Computed values

r²SCAN predicts that NbFe4B2 (Cmmm) has a C_abs/V of a small sphere in water (400–700 nm) of 14 μm²/μm³ and a C_abs/V of a small sphere in water (700–1350 nm) of 4.2 μm²/μm³.
r2SCAN+rVV10 shifted to the HSE06 gap gives tetragonal Ag₂Br₄Cu (I4̄2m, #121) a n(E ⊥ c) at 589 nm of 1.88 and a refractive index n in the crystallographic c direction at λ = 589 nm of 1.82.
r2SCAN+U gives tetragonal CaO₆TaW (P4₂nm, #102) (remark: without LO-TO splitting) a maximum zone-center phonon frequency (no LO-TO splitting) of 870 cm-1.
r²SCAN predicts that trigonal AlGe₂MgY (P3m1, #156) has a ρλ along the worst axis of 147 ×10⁻¹⁶ Ω m².
r2SCAN+rVV10 gives orthorhombic Au₂Ba₆Zn (Fmmm, #69) an exfoliation energy of 46.9 meV/Å², a layer exfoliation energy (ΔE_exf) of 256 meV per atom, a single-layer electronic density of states at the Fermi energy of 0.88 per eV per atom, a work function of the layer of 2.87 eV and a monolayer total magnetic moment of 2.19 μB per formula unit.
r²SCAN gives monoclinic Ca₆Cu₂Sn₇ (C2/m, #12) an rms atomic displacement of calcium per Cartesian direction at 0 K of 0.055 Å, an rms atomic displacement of copper per Cartesian direction at 0 K of 0.050 Å and an rms atomic displacement of tin per Cartesian direction at 0 K of 0.041 Å.
HSE06+D3(BJ) predicts that triclinic C₄₂H₂₄N₁₆O₂ (P1̄, #2) (remark: doubtful: the cell isn't fully relaxed) has a heat of formation of 0.1 eV per atom.
r²SCAN predicts that orthorhombic BV₂ (Fddd, #70) has a heat of formation of -0.6 eV per atom.
r²SCAN predicts that rhombohedral AuPtZn₆ (R3̄m, #166) has an interband ε2 at 3 eV of 13 and an interband ε2 at 5 eV of 5.1.
r2SCAN+rVV10 predicts that Ca3BiP (Pmmn) has a Vzz at the Bi nucleus of -23.3 ×10²¹ V/m², an EFG asymmetry (Bi) of 0.01, a magnitude of e²qQ/h at the Bi site of 238 MHz, a frequency of the uppermost Bi NQR line of 39.7 MHz, a Vzz at the P nucleus of 1.25 ×10²¹ V/m² and an EFG asymmetry (P) of 0.69.
rSCAN gives orthorhombic AlCo₃Ti₂ (Cmmm, #65) a net magnetic moment μ of 0.3 μB/atom.
r2SCAN+rVV10 predicts that MgGeAs₂(110)/K₂PtCl₆(100) has a separation work of 0.237 J/m^2, a smallest cross-interface atomic separation of 2.48 Å and an interface dipole (ID) of 1.32 eV.
r2SCAN+U gives Sr6FeRu2O12 (C2/m) a magnetization of 0.40 T and a DOS spin polarization at EF of -100 %.
r²SCAN predicts that Y2Ni3Si2 (C2/m) has an atomic volume of 16 Å^3/atom.
r²SCAN gives a (121)-oriented surface of orthorhombic Li₂N₂Ti (Ibca, #73) a surface energy σ of 1.8 J/m^2.
HSE gives NH4FeCl4 (I41/a) a computed smallest valence-to-conduction band separation at the same k-point of 3.64 eV.
r²SCAN gives tetragonal Hf₂NbZn (P4/mmm, #123) a C_abs/V of a small sphere in water (400–700 nm) of 14 μm²/μm³ and a C_abs/V of a small sphere in water (700–1350 nm) of 4.3 μm²/μm³.
HSEsol gives cubic O₈Te₃Zr (Ia3̄, #206) a heat of formation of -1.7 eV per atom.
HSE06+SOC gives LaInSe2 (Amm2) a thermoelectric power of the undoped crystal parallel to the a axis at 300 K of 112 μV/K, a thermoelectric power of the undoped crystal parallel to the a axis at 600 K of 64 μV/K, a thermoelectric power of the undoped crystal parallel to the a axis at 900 K of 51 μV/K, a Seebeck coefficient along b at zero doping and T = 300 K of -107 μV/K, a Seebeck coefficient along b at zero doping and T = 600 K of -51 μV/K and a Seebeck coefficient along b at zero doping and T = 900 K of -16 μV/K.
r²SCAN gives the point defect Pb_Tl in orthorhombic NaOTl (Pmmn, #59) (1 in 8) (remark: doubtful: the moment doesn't fit the electron count, so bands are partly filled on this k-mesh) a M_tot per cell of 0.778 Bohr magnetons and a largest single-site spin moment (m_max) of 0.048 Bohr magnetons.
TASK predicts that tetragonal AlMo₂Sb₃ (P4̄m2, #115) (on the lattice of Nb2AlSb3) has an electronic density of states near the Fermi level (within about 0.2 eV) of 0.738 states/eV per atom.
r²SCAN predicts that tetragonal BaLa₂O₅Zn (I4/mcm, #140) has an in-plane (ab) hole effective mass of 1.5 m0 and a mh* along c of 1.4 m0.
r²SCAN predicts that rhombohedral Cs₂Li₂O₆Pu (R3̄m, #166) has an atomic volume of 17 Å^3/atom.
r²SCAN gives cubic Ca₆O₈Ru (Fm3̄m, #225) an E(VB) − E(VB−1) in the spin channel of the valence-band maximum of 0.59 eV.
HSE gives interstitial H (Hᵢ) diffusion in zinc-blende ZnSe (q=+1) (remark: this method missed its lab check) an E_mig for diffusion in three dimensions of 0.55 eV.
HSE predicts that La2ZnNiO6 (R-3) has a heat of formation of -2.4 eV per atom.
HSE predicts that ruthenium at an interstitial site in amorphous InGaZnO4 (remark: this method missed its lab check; a learned potential made the glass) has a σ of the vertical level E − EV over sites, q = +2 → +3 of 0.23 eV and a σ of the vertical level E − EV over sites, q = +1 → +2 of 0.49 eV.
r2SCAN+rVV10 gives rhombohedral Cs₄EuSe₉Sn₃ (R3, #146) an atomic volume of 34 Å^3/atom.
GGA-PBEsol gives rhombohedral Co₃Ir₃Ti₂ (R3̄m, #166) (1 + 1 superlattice) a ΘD (elastic) of 466.7 K.
HSE06+SOC predicts that orthorhombic Al₂Si₂Sr₃ (Immm, #71) has a thermopower S (undoped, T = 300 K) of -2 μV/K, a thermopower S (undoped, T = 600 K) of -4 μV/K and a thermopower S (undoped, T = 900 K) of -7 μV/K.
HSE gives orthorhombic Cs₂Se₃Ti (Cmcm, #63) a computed smallest valence-to-conduction band separation at the same k-point of 1.75 eV and a computed fundamental gap including spin–orbit effects of 1.74 eV.
r2SCAN with HSE06 band edges predicts that a Pd₅In₃ contact on AlN(0001̄) (remark: this method failed its lab check) has a Schottky barrier to the conduction band of 3.91 eV and a Schottky barrier to the valence band of 1.70 eV.